Calculated properties

When Si: the Si(001) surface with 1 C, 3 O and 2 H added, structure 61cb94 is calculated with PBEsol, the energy relative to the initial configuration is -5.01 eV.